First-principles data

Pt2PdMn [P4/mmm] / DFT-r2SCAN / Im ε_inter at ħω = 3 eV: 16 / Im ε_inter at ħω = 5 eV: 5.0
Ni2ScLaSi4 [Amm2] / DFT-r2SCAN / CIELAB lightness L*: 76 / redness (a*): 0.00 / color parameter b*: 3 / CIE 1976 a,b chroma: 3
In4AuPd2Rh [R-3m] / DFT-r2SCAN / rhodium 4d occupation number per atom: 8.6 / band center ε_4d − E_F of occupied Rh states: -2.33 eV / palladium 4d occupation number per atom: 9.4 / band center ε_4d − E_F of occupied Pd states: -3.33 eV / gold 5d occupation number per atom: 9.6 / band center ε_5d − E_F of occupied Au states: -5.40 eV
In2LaSr2Sb4 [C2/m] / r²SCAN+rVV10 / 5p-projected local density of states at the Fermi level per eV per antimony atom: 0.25
Cu2Ge [P-62m], Vac(Cu)⁰ defect, site 3g at 0.7 0 0.5, Cu-rich / DFT-r2SCAN / formation energy of the unrelaxed defect: 0.12 eV / variation of the total magnetic moment: 0.0 Bohr magnetons
VNp2Na2S6 [C2/m] / DFT-r2SCAN / magnetization: 0.41 T
BiY6As2P3 [C2/m] / DFT-r2SCAN / worst-axis ρ_0λ: 93.3 ×10⁻¹⁶ Ω m²
Zn3Ag4 [I4/mmm] / DFT-r2SCAN (remark: metallic, and in good metals electrons carry most of the heat) / Pugh's ratio B/G: 3.54 / compressional wave velocity: 3.90 km/s / shear-wave speed c_s: 1.77 km/s / Debye velocity: 1.99 km/s / Debye temperature: 236 K / lower limit of lattice thermal conductivity: 0.66 W/mK
Cs2SiS3 [C2/m], mobile holes (h⁺) / r²SCAN + spin-orbit coupling (remark: The holes are so heavy that they may hop rather than move in bands, which the calculation assumes) / Seebeck coefficient α for a doping density of 1e+18/cm³ at 300 K: 721 μV K⁻¹ / Seebeck coefficient α for a doping density of 1e+19/cm³ at 300 K: 522 μV K⁻¹ / Seebeck coefficient α for a doping density of 1e+20/cm³ at 300 K: 324 μV K⁻¹ / Seebeck coefficient α for a doping density of 1e+21/cm³ at 300 K: 125 μV K⁻¹
SnSi5C6 [P-4m2] / GFN1-xTB (tight binding) / average volume per atom: 11.6 A^3/atom
fcc Pd (111)/orthorhombic Ba2ZnSb2 (010) stack / r²SCAN+rVV10 / smallest cross-interface atomic separation: 2.63 angstrom / interface dipole potential step ΔV: 2.62 eV
Ta8Sn [I4/mmm] / r²SCAN+SOC / average volume per atom: 18.4 A^3/atom
WMoO4 [P-1] / DFT-HSE06 / magnetization M: 0.00 Bohr magnetons per atom
ZnAu5Ca6 [Immm] / DFT-r2SCAN / electronic density of states at the Fermi level N(E_F): 0.69 per eV per atom
In4ZnPd5 [P4/mmm] / DFT-r2SCAN / elastic stiffness C11: 161 GPa / elastic stiffness C12: 127 GPa / elastic stiffness C13: 128 GPa / elastic stiffness C33: 160 GPa / elastic stiffness C44: 61.0 GPa / elastic stiffness C66: 60.2 GPa
InCu7 [Fm-3m] / DFT-PBEsol (remark: without LO-TO splitting) / highest-frequency Γ mode without LO–TO splitting: 264 cm⁻¹
Al2Pd(100) surface [Fm-3m], top layer a half layer of Pd, then 2 Al / DFT-r2SCAN / surface energy per unit area: 1.64 J/m^2
Hf2N2S [P-3m1], Al(Hf) defect / DFT-HSE06 / (0/-1) CTL above the VBM: 0.01 eV / (0/-1) CTL below the CBM: 1.75 eV
Al3Rh2Fe [P4/mmm] / DFT-r2SCAN / average volume per atom: 13.0 A^3/atom
alpha-cristobalite gallium orthophosphate(110) surface, top layer GaO, then O, from the bulk band edges / DFT-HSE06 / surface ionisation energy: 10.04 eV
K2AgVSe4 [Fddd] / r²SCAN and r²SCAN+rVV10 (remark: has imaginary modes) / highest polar LO phonon frequency: 374 cm⁻¹
Mo3S4Se2 [P3m1], on the lattice of Zr3S4Se2 / DFT (LDA) / magnetization M: 0.00 Bohr magnetons per atom
Rh4Pd3BaO12 [Im-3] / DFT-r2SCAN / barium 5p occupation number per atom: 5.8 / band center ε_5p − E_F of occupied Ba states: -11.03 eV / palladium 4d occupation number per atom: 8.3 / band center ε_4d − E_F of occupied Pd states: -2.54 eV / rhodium 4d occupation number per atom: 7.2 / band center ε_4d − E_F of occupied Rh states: -3.11 eV
AgIn(Te1−xSx)2 (x = 0.75) [I-42d], randomly mixed alloy / DFT-HSE06 / calculated electronic band gap E_g with SOC included: 1.18 eV / calculated band gap bowing parameter: 0.66 eV